compound & symmetry & theory & result \\
\hline
CdPd$_{5}$AlGa & I4mm & DFT (PBEsol) & unit-cell volume 236.7 Å³; number of atoms in the cell 16 \\
BaLaAu2Sb2 & P-3m1 & DFT (PBEsol) & unit-cell volume (Z = 1) 168.5 Å³ \\
Ca$_{3}$Ga$_{2}$GeSi & Imm2 & r2SCAN meta-GGA & unit-cell volume 332.5 Å³; number of formula units Z 2 \\
MgSnAs$_{2}$ & R3m & DFT-LDA & unit-cell volume (hexagonal axes) 322.3 Å³; number of atoms in the cell 12 \\